With a learned potential, quasi-harmonic to first order, on a structure that the potential relaxed and DFT didn't, we obtain for Hf6C5 (C2/m) a direction-averaged linear CTE at 300 K (MLIP) of 5.0 ppm/°C, a MLIP-predicted mean CLTE, 300 K to 1000 K of 5.9 ppm/°C, a MLIP-predicted mode-averaged Gruneisen parameter at T = 300 K of 1.33 and a MLIP-predicted isochoric thermal pressure coefficient at 300 K of 3.11 MPa/K.